Computed values

Compound	Symmetry	Functional	Isochoric heat capacity (50 K) [J/(mol K)]	Isochoric heat capacity (100 K) [J/(mol K)]	Isochoric heat capacity (200 K) [J/(mol K)]	Isochoric heat capacity (298 K) [J/(mol K)]	Isochoric heat capacity (600 K) [J/(mol K)]	Isochoric heat capacity (1000 K) [J/(mol K)]
beta-ZnB4O7	-	r²SCAN	7	34	95	149	239	274
half-Heusler ErAuPb	-	r²SCAN	42.0	63.6	71.7	73.5	74.4	74.7
Cd5TeSe4	P3m1	r²SCAN+rVV10	116	191	232	241	247	249
NbSb$_2$	C2/m	r²SCAN	21.9	50.1	66.9	71.1	73.8	74.4
PbMnO(BO3)	Pnma	r²SCAN+U	25.9	56.0	96.6	121.1	153.3	165.9
wurtzite-derived Mg$_2$SbN$_3$	-	r²SCAN	10.8	36.0	81.0	108.0	136.2	144.6
BaZn2(BO3)2	P212121	r²SCAN	46	94	151	185	238	258
Li$_2$AlO(BO$_3$)	P2$_1$/c	r²SCAN	10.4	37.6	89.6	124.0	170.4	187.2
Ba$_3$Zr$_2$O$_7$	I4/mmm	r²SCAN	66	140	220	254	286	294
Au2S	Pn-3m	r²SCAN	37.8	48.9	62.4	68.1	72.9	74.1
GaTeF	Pnnm	r²SCAN+rVV10	27.3	48.6	63.0	68.4	72.9	74.1
CaMg2Al2N4	Cm	r²SCAN	10.8	45.9	114.3	156.6	202.5	216.0
Ba2AgF8	Immm	r²SCAN	70	147	219	244	266	272
orthorhombic BaSrZnP2	Cmc2_1	r²SCAN+rVV10	42.0	82.0	110.0	117.5	123.0	124.0
ScIr$_3$Si$_7$	R$\bar{3}$c	r²SCAN	37	113	202	236	264	271
ordered Ba$_{0.5}$Sr$_{0.5}$S	P4/nmm	r²SCAN+rVV10	17.4	34.8	45.0	47.6	49.4	49.6